DFT results

* Au2Zn5 (C2/c): r²SCAN lightness in the CIE L*a*b* color space 88, color coordinate a* 3, b* 4, C*ab 5
* ZrCrIr6 (P4/mmm), on the lattice of VCrIr6: PBEsol+DMFT largest local d moment surviving at long times in the paramagnet 0.555 μB, largest instantaneous d-shell moment m_inst 2.087 μB, quasiparticle mass renormalization 1.206
* Cs₃FO₄Se (I4/mcm, tetragonal): r²SCAN NN Se–O separation 1.65 angstrom, NN Cs–F separation 2.95 angstrom
* YSbSe3 (P21/m): r²SCAN+rVV10 mdh* 0.99 m0, effective valence band density of states (300 K) 2.5e+19 cm⁻³, energy separation ΔE to the next valence band 0.36 eV